Crystal & Symmetry & Theory & Remark & Result \\
\hline
RbNiF6 & R-3m & optPBE-vdW & - & unit cell volume (hexagonal axes) 363.1 Å³; number of formula units Z 3 \\
ThCo2B2 & #139 & DFT-PBEsol & - & unit cell volume 122.7 Å³; number of atoms in the cell 10 \\
Y3SiTe6 & C2/m & r2SCAN+D4 & - & unit cell volume 1413 Å³; number of formula units Z 4 \\
Na2PdC2 & #164 & DFT (LDA) & - & unit cell volume 85.01 Å³; number of formula units Z 1 \\
TiZrCN & #160 & DFT-PBEsol & - & unit cell volume (hexagonal axes, 12 atoms) 131.6 Å³ \\
Cu2RhF6 & #148 & r2SCAN+D3(BJ) & - & unit cell volume (hexagonal axes) 356.2 Å³; number of atoms in the cell 27 \\
Li2ZnSnTe4 & #121 & r2SCAN+rVV10 & - & unit cell volume (16 atoms) 489.0 Å³; volume per atom 30.56 Å³ \\
VTaO4 & #65 & PET-OMat-S (machine-learned potential) & - & unit cell volume (Z = 2) 138.5 Å³ \\
Sc6SiTe4S & #12 & DFT-HSE06 & - & unit cell volume 558.4 Å³; number of formula units Z 2; volume per atom 23.27 Å³ \\
alpha-dirubidium telluride & - & PET-OMAD-S+D3(BJ) (machine-learned potential) & - & unit cell volume 491.0 Å³; number of formula units Z 4 \\
Zr3TeO8 & #2 & DFT-r2SCAN & - & unit cell volume (Z = 2) 298.1 Å³ \\
Sn3Sb2Se6 & P-31m & DFT-r2SCAN & - & unit cell volume 319.0 Å³; number of formula units Z 1 \\
CaAgNi4 & I-4m2 & DFT-PBEsol & - & unit cell volume 162.2 Å³; number of atoms in the cell 12 \\
V3S & #133 & DFT-r2SCAN & - & unit cell volume (32 atoms) 398.1 Å³ \\
Cu4AgAu3 & I4/mmm & DFT-r2SCAN & - & unit cell volume 231.7 Å³; number of formula units Z 2; volume per atom 14.48 Å³ \\
TiNbSi4 & Amm2 & DFT-PBE & - & unit cell volume (Z = 2) 176.7 Å³; volume per atom 14.72 Å³ \\
1T-Sc2CCl2 & - & r2SCAN+rVV10 & - & unit cell volume 90.15 Å³; number of atoms in the cell 5 \\
ZrBrCl & R3m & r2SCAN+rVV10 & - & unit cell volume (hexagonal axes) 832.3 Å³; number of atoms in the cell 36 \\
L12 NbIr3 & - & DFT-r2SCAN & - & unit cell volume (4 atoms) 59.29 Å³ \\
SrCu2NiF8 & #10 & DFT-PBEsol & not the ground state & unit cell volume 152.3 Å³; number of formula units Z 1 \\
Ba(BF4)F & #38 & DFT-r2SCAN & - & unit cell volume 192.2 Å³; number of formula units Z 2 \\
Rb2MnPdBr6 & #127 & r2SCAN+U+rVV10 & - & unit cell volume (20 atoms) 576.6 Å³ \\
InAl6BN8 & #156 & DFT-PBEsol & - & unit cell volume 168.1 Å³; number of atoms in the cell 16 \\
Hf6Pd16AlSi6 & Fm-3m & DFT-r2SCAN & - & unit cell volume (116 atoms) 1788 Å³ \\